r²SCAN+U run on trigonal Cu2AlCrO4 (P-3m1, trigonal), at 300 K finished: lattice thermal conductivity along the a axis = 48 W/mK, b-direction phonon thermal conductivity kph = 48 W/mK, c-axis lattice thermal conductivity = 67 W/mK
r²SCAN+rVV10 run on triclinic C11H12AgBrN2 (P-1, triclinic) finished: second-order elastic constant C24 = 4.3 GPa, second-order elastic constant C25 = -1.1 GPa, second-order elastic constant C26 = -0.3 GPa, second-order elastic constant C34 = 4.6 GPa, second-order elastic constant C35 = 1.7 GPa, second-order elastic constant C36 = 0.4 GPa
WC run on orthorhombic Mg2Rh (Cmcm, orthorhombic) finished: density of states within about 0.2 eV of the Fermi energy = 0.284 states/eV per atom
HSE run on rhombohedral Ba6Rh5O15 (R32, rhombohedral) finished: theoretical min. direct gap = 1.56 eV